Y3PO3 [#12], valence-band holes by HSE06 with spin–orbit coupling → Seebeck coefficient at 900 K (doping 1e+18 per cm³) 683 μV/K, Seebeck coefficient at 900 K (doping 1e+19 per cm³) 484 μV/K, Seebeck coefficient at 900 K (doping 1e+20 per cm³) 287 μV/K, Seebeck coefficient at 900 K (doping 1e+21 per cm³) 97 μV/K
BaAl2Si2O8 [P21/c], electrons by r2SCAN with spin–orbit coupling → Seebeck coefficient at 900 K (doping 1e+18 per cm³) -542 μV/K, Seebeck coefficient at 900 K (doping 1e+19 per cm³) -345 μV/K, Seebeck coefficient at 900 K (doping 1e+20 per cm³) -163 μV/K
AgCuCdSiS4 [#82], electrons as charge carriers by HSE06 with spin–orbit coupling → Seebeck coefficient at 900 K (doping 1e+18 per cm³) -451 μV/K, Seebeck coefficient at 900 K (doping 1e+19 per cm³) -258 μV/K, Seebeck coefficient at 900 K (doping 1e+20 per cm³) -100 μV/K
SnGe7Te8 [#160], valence-band holes by HSE06 with spin–orbit coupling → Seebeck coefficient at 900 K (doping 1e+18 per cm³) 153 μV/K, Seebeck coefficient at 900 K (doping 1e+19 per cm³) 374 μV/K, Seebeck coefficient at 900 K (doping 1e+20 per cm³) 229 μV/K, Seebeck coefficient at 900 K (doping 1e+21 per cm³) 68 μV/K